{"formula": "Hf2TiCu", "sg": "P4/mmm", "xc": "DFT-r2SCAN", "volume [Å³/atom]": 18.2}
{"formula": "Mg12CuIn3", "sg": "P4/mmm", "xc": "DFT-r2SCAN", "minimum Mg–Cu interatomic distance [Å]": 2.94, "shortest Mg–Mg distance [Å]": 2.94, "minimum Mg–In interatomic distance [Å]": 3.13}
{"formula": "CdInSbTe", "sg": "R3m", "xc": "r2SCAN+rVV10", "calculated E_g^dir [eV]": 0.52, "calculated electronic band gap E_g with SOC included [eV]": 0.29}
{"formula": "MnZrF6", "sg": "C2/m", "xc": "DFT-HSE06", "calculated band gap [eV]": 5.48}
{"formula": "Fr2NaPbF6", "sg": "Fm-3m", "xc": "DFT-r2SCAN", "E_form [eV/atom]": -2.69}
{"formula": "TlYCrBr6", "sg": "C2", "xc": "DFT-HSE06", "largest absolute integrated magnetization in any Cr atomic sphere [μB]": 3.58}
{"formula": "Sc3Pt2In", "sg": "P4/mmm", "xc": "DFT-r2SCAN", "remark": "metallic, and in good metals electrons carry most of the heat", "ratio of bulk modulus to shear modulus": 2.65, "longitudinal acoustic velocity [km/s]": 4.18, "S-wave velocity V_S [km/s]": 2.09, "Debye sound velocity v_D [km/s]": 2.35, "Θ_D [K]": 260, "minimum phonon thermal conductivity [W/(m·K)]": 0.65}
{"formula": "YAg(CO3)2", "sg": "C2/c", "xc": "DFT-r2SCAN", "Ag a-axis RMS displacement at 298 K [Å]": 0.148, "Ag rms displacement from equilibrium along b, ⟨u_b²⟩^(1/2), at 298 K [Å]": 0.167, "298 K rms displacement ⟨u_c²⟩^(1/2) of silver atoms [Å]": 0.163, "Y a-axis RMS displacement at 298 K [Å]": 0.077, "Y rms displacement from equilibrium along b, ⟨u_b²⟩^(1/2), at 298 K [Å]": 0.094, "298 K rms displacement ⟨u_c²⟩^(1/2) of yttrium atoms [Å]": 0.080}
{"formula": "HfV3Pb2C2", "sg": "P3m1", "xc": "GAM", "remark": "doubtful: it includes the strain energy of another functional's geometry", "E_form [eV/atom]": 0.10}
{"formula": "Mg4RhGe", "sg": "C2/c", "xc": "DFT-r2SCAN", "optical reflectivity R at 450 nm [%]": 54, "optical reflectivity R at 550 nm [%]": 58, "optical reflectivity R at 633 nm [%]": 59, "optical reflectivity R at 650 nm [%]": 59}
{"formula": "BeCdSi2P4", "sg": "I-4", "xc": "GW (G0W0 from r2SCAN)", "calculated band gap [eV]": 2.25}
{"formula": "Cs2Yb2BiAs", "sg": "P4mm", "xc": "r2SCAN+rVV10 shifted to the HSE06 gap", "refractive index perpendicular to the c axis at 589 nm": 3.15, "refractive index along the c axis at 589 nm": 3.04}
{"formula": "Pr2(CO3)3", "sg": "I213", "xc": "DFT-r2SCAN", "minimum C–O interatomic distance [Å]": 1.28, "minimum Pr–O interatomic distance [Å]": 2.49}
{"formula": "MgGe0.375Ti0.625O3", "sg": "R-3", "case": "configurationally random alloy", "xc": "DFT-r2SCAN", "volume [Å³/atom]": 10.0}
{"formula": "Lu2Cu(SO4)2(TeO3)2", "sg": "P-1", "xc": "DFT-r2SCAN", "Lu a-axis RMS displacement at 298 K [Å]": 0.083, "Lu rms displacement from equilibrium along b, ⟨u_b²⟩^(1/2), at 298 K [Å]": 0.088, "298 K rms displacement ⟨u_c²⟩^(1/2) of lutetium atoms [Å]": 0.097, "Cu a-axis RMS displacement at 298 K [Å]": 0.075, "Cu rms displacement from equilibrium along b, ⟨u_b²⟩^(1/2), at 298 K [Å]": 0.120, "298 K rms displacement ⟨u_c²⟩^(1/2) of copper atoms [Å]": 0.114}
{"formula": "AgIn4Bi", "sg": "C2/m", "xc": "DFT-r2SCAN", "mean Bader atomic volume of silver [Å3]": 20.6, "mean Bader atomic volume of indium [Å3]": 25.8, "mean Bader atomic volume of bismuth [Å3]": 35.1}